First-principles data

CuHgInTe3 (Cm), electrons by HSE06 + spin-orbit coupling => S (300 K, doping 1e+18 cm⁻³) -124 μV K⁻¹, S (300 K, doping 1e+19 cm⁻³) -45 μV K⁻¹
CaTiSi2O7 (C2, No. 5), valence-band holes by r²SCAN + spin-orbit coupling => S (300 K, doping 1e+18 cm⁻³) 657 μV K⁻¹, S (300 K, doping 1e+19 cm⁻³) 459 μV K⁻¹, S (300 K, doping 1e+20 cm⁻³) 267 μV K⁻¹, S (300 K, doping 1e+21 cm⁻³) 116 μV K⁻¹
Ag2HgGeSe3S (Cm), electrons by HSE06 + spin-orbit coupling => S (300 K, doping 1e+18 cm⁻³) -234 μV K⁻¹, S (300 K, doping 1e+19 cm⁻³) -83 μV K⁻¹, S (300 K, doping 1e+20 cm⁻³) -25 μV K⁻¹
NaCl-type barium telluride, valence-band holes by HSE06 + spin-orbit coupling => S (300 K, doping 1e+18 cm⁻³) 475 μV K⁻¹, S (300 K, doping 1e+19 cm⁻³) 280 μV K⁻¹, S (300 K, doping 1e+20 cm⁻³) 113 μV K⁻¹, S (300 K, doping 1e+21 cm⁻³) 40 μV K⁻¹
AgPdO2 (P2/m, No. 10), valence-band holes by r²SCAN + spin-orbit coupling (remark: The undoped crystal's own electrons and holes change the coefficient by 10 μV/K or more up to 10¹⁸ per cm³ at 300 K, up to 10²⁰ at 600 K and up to 10²¹ at 900 K, and the second set's often at heavier doping and lower temperature too. Those values, of which some even have their sign reversed, hang on the gap, and on giving electrons and holes the same relaxation time. r2SCAN usually makes a gap too narrow. HSE06 gives these bands a gap of 1.23 eV) => S (300 K, doping 1e+18 cm⁻³) 223 μV K⁻¹, S (300 K, doping 1e+19 cm⁻³) 404 μV K⁻¹, S (300 K, doping 1e+20 cm⁻³) 223 μV K⁻¹, S (300 K, doping 1e+21 cm⁻³) 74 μV K⁻¹
Sm2O2Se (P-3m1, No. 164), electron carriers by r²SCAN + spin-orbit coupling => S (300 K, doping 1e+18 cm⁻³) -490 μV K⁻¹, S (300 K, doping 1e+19 cm⁻³) -295 μV K⁻¹, S (300 K, doping 1e+20 cm⁻³) -121 μV K⁻¹, S (300 K, doping 1e+21 cm⁻³) -31 μV K⁻¹
holmium phosphate (I41/amd, No. 141), electron carriers by r²SCAN + spin-orbit coupling => S (300 K, doping 1e+18 cm⁻³) -672 μV K⁻¹, S (300 K, doping 1e+19 cm⁻³) -474 μV K⁻¹, S (300 K, doping 1e+20 cm⁻³) -280 μV K⁻¹, S (300 K, doping 1e+21 cm⁻³) -109 μV K⁻¹
T-YTaO4 (I41/a), electrons by HSE06 + spin-orbit coupling => S (300 K, doping 1e+18 cm⁻³) -720 μV K⁻¹, S (300 K, doping 1e+19 cm⁻³) -522 μV K⁻¹, S (300 K, doping 1e+20 cm⁻³) -324 μV K⁻¹, S (300 K, doping 1e+21 cm⁻³) -130 μV K⁻¹
indium fluoride (Pm-3m, No. 221), valence-band holes by HSE06 + spin-orbit coupling => S (300 K, doping 1e+18 cm⁻³) 690 μV K⁻¹, S (300 K, doping 1e+19 cm⁻³) 491 μV K⁻¹
SnSe3 (P21/m, No. 11), electron carriers by r²SCAN + spin-orbit coupling (remark: The undoped crystal's own electrons and holes change the coefficient by 10 μV/K or more up to 10²¹ per cm³ at 300 K, up to 10²¹ at 600 K and up to 10²¹ at 900 K, and the second set's often at heavier doping and lower temperature too. Those values, of which some even have their sign reversed, hang on the overlap, and on giving electrons and holes the same relaxation time. r2SCAN can close a real gap. HSE06 gives these bands no gap) => S (300 K, doping 1e+18 cm⁻³) 13 μV K⁻¹, S (300 K, doping 1e+19 cm⁻³) 13 μV K⁻¹, S (300 K, doping 1e+20 cm⁻³) 10 μV K⁻¹, S (300 K, doping 1e+21 cm⁻³) -36 μV K⁻¹
luzonite Ga0.75Al0.25As (P-43m, No. 215), electron carriers by HSE06 + spin-orbit coupling => S (300 K, doping 1e+18 cm⁻³) -221 μV K⁻¹, S (300 K, doping 1e+19 cm⁻³) -133 μV K⁻¹, S (300 K, doping 1e+20 cm⁻³) -64 μV K⁻¹
BaAg2GeSeS3 (P1), holes by HSE06 + spin-orbit coupling => S (300 K, doping 1e+18 cm⁻³) 388 μV K⁻¹, S (300 K, doping 1e+19 cm⁻³) 199 μV K⁻¹, S (300 K, doping 1e+20 cm⁻³) 63 μV K⁻¹